Compound & Symmetry & Functional & Result \\
\hline
La2LuScO6 & R3 & r2SCAN & unit cell volume (hexagonal axes, 30 atoms) 487.0 Å³; volume per atom 16.23 Å³ \\
stannite-type Cu$_2$HgSiTe$_4$ & - & PBEsol & unit cell volume (Z = 2) 436.8 Å³; volume per atom 27.30 Å³ \\
lithium strontium orthosilicate & I$\bar{4}$2m & MACE-MPA-0 (machine-learned potential) & unit cell volume (Z = 2) 184.8 Å³ \\
Al2 O5 Sr2 & C2/m & r²SCAN+D3(BJ)-ATM & unit cell volume (Z = 2) 227.4 Å³ \\
Co3 Pt1 Si8 & Pm$\bar{3}$m & LDA & unit cell volume 156.0 Å³; number of atoms in the cell 12 \\
strontium thioaluminate & I422 & PBEsol+SOC & unit cell volume (14 atoms) 318.5 Å³; volume per atom 22.75 Å³ \\
lithium aluminum telluride & P4$_1$2$_1$2 & r²SCAN+rVV10 & unit cell volume (Z = 4) 491.8 Å³; volume per atom 30.74 Å³ \\
Cr1 Cu3 Se3 Te1 & R3m & HISS & unit cell volume (hexagonal axes) 572.5 Å³; number of formula units Z 3; volume per atom 23.85 Å³ \\
HfMoCN & P-6 & PBEsol & unit cell volume (Z = 3) 140.5 Å³ \\
Co1 F6 Sb1 & R$\bar{3}$ & r²SCAN+U & unit cell volume (hexagonal axes) 345.4 Å³; number of atoms in the cell 24 \\
Ag9 Au1 In1 Sb1 & Pm & MACE-MPA-0 (machine-learned potential) & unit cell volume 227.9 Å³; number of atoms in the cell 12 \\
Co1 Mn5 V6 & Immm & r2SCAN & unit cell volume 306.5 Å³; number of atoms in the cell 24 \\
Co2 Fe1 Pd1 & P3m1 & r2SCAN & unit cell volume (Z = 1) 49.32 Å³; volume per atom 12.33 Å³ \\
Al4 As1 Ga1 Sb4 & R3m & PBEsol & unit cell volume (hexagonal axes, 30 atoms) 836.8 Å³ \\
MnRuPtAl & F-43m & PBEsol & unit cell volume (16 atoms) 216.8 Å³ \\
orthorhombic palladium disulfide & Pbca & HSE06+D3 & unit cell volume (12 atoms) 220.3 Å³ \\
Ge1 Pt2 Si1 Ti2 & P$\bar{4}$m2 & PET-OMAD-S (machine-learned potential) & unit cell volume 101.6 Å³; number of formula units Z 1; volume per atom 16.93 Å³ \\
CoPd3Si4 & P4mm & PBE & unit cell volume 109.3 Å³; number of formula units Z 1; volume per atom 13.66 Å³ \\
silicon diselenide & P2$_1$/c & PBEsol & unit cell volume (Z = 12) 917.3 Å³ \\
Cu7 In8 Sn1 Te16 & I$\bar{4}$ & HSEsol & unit cell volume 1971 Å³; number of atoms in the cell 64; volume per atom 30.79 Å³ \\
Bi4S2TeSeCl4 & Cm & HSE06+D3 & unit cell volume (Z = 2) 732.6 Å³ \\
Cu1 Sb1 Sn1 & I4mm & rVV10 & unit cell volume 139.6 Å³; number of atoms in the cell 6; volume per atom 23.27 Å³ \\
Co2 Hf1 Mo1 Si4 & Pmmm & HSE06 & unit cell volume (Z = 1) 104.8 Å³ \\
Ca3Ir2Zn3 & Cmcm & r2SCAN & unit cell volume 680.4 Å³; number of formula units Z 4 \\
Li1 Pb1 Rh1 Zr1 & F$\bar{4}$3m & PBEsol & unit cell volume (Z = 4) 271.9 Å³ \\
Cu2 In2 Ni2 Ti1 Zr1 & P$\bar{4}$m2 & PBEsol & unit cell volume 118.7 Å³; number of atoms in the cell 8; volume per atom 14.83 Å³ \\
Ba1 Fe1 N3 & Pmc2$_1$ & PET-OMat-S (machine-learned potential) & unit cell volume 179.2 Å³; number of formula units Z 2 \\
As4 W3 & I4/mmm & PBEsol & unit cell volume 220.6 Å³; number of formula units Z 2 \\
Ga1 Li2 Mn1 Se4 & P2/m & PBEsol & unit cell volume 147.9 Å³; number of atoms in the cell 8 \\
Pb3 Se3 Sn1 Te1 & Amm2 & LDA & unit cell volume 449.1 Å³; number of atoms in the cell 16 \\
As4 Cr1 Mo1 & P2 & PET-OMat-S (machine-learned potential) & unit cell volume 110.1 Å³; number of formula units Z 1; volume per atom 18.35 Å³ \\
Al1 Cu1 Mg1 & Cmcm & PBEsol & unit cell volume (Z = 4) 194.0 Å³ \\